Formula  Functional  Volume of the conventional unit cell (Z = 4) [Å³]  Volume per atom [Å³]
monoclinic ZrO$_{2}$  PET-OMAD-S+D3(BJ) (machine-learned potential)  135.6  11.30